First-principles data

1. Al4FeNi3 (P4/mmm): r2SCAN mean Fe spin magnetic moment including the spin polarization it induces 2.18 Bohr magnetons
2. Cl6KScV (P-31c): r²SCAN+U+rVV10 mean V spin magnetic moment including the spin polarization it induces 3 Bohr magnetons
3. C10H9CuN3O6PV (P-1): r²SCAN+rVV10 mean Cu spin magnetic moment including the spin polarization it induces 1 Bohr magnetons
4. CdI2-type Cl2Ti (P-3m1): r²SCAN+U+rVV10 mean Ti spin magnetic moment including the spin polarization it induces 2 Bohr magnetons
5. Co2Te5 (C2/c): r2SCAN mean Co spin magnetic moment including the spin polarization it induces 0.48 Bohr magnetons
6. Li2AgNiF6 (P1): r²SCAN+U mean Ag spin magnetic moment including the spin polarization it induces 1 Bohr magnetons, mean Ni spin magnetic moment including the spin polarization it induces 2 Bohr magnetons
7. CaMnCl6 (C2): r²SCAN+U+rVV10 mean Mn spin magnetic moment including the spin polarization it induces 3 Bohr magnetons
8. Fr2NiO2 (I4/mmm): r²SCAN+U+rVV10 mean Ni spin magnetic moment including the spin polarization it induces 2 Bohr magnetons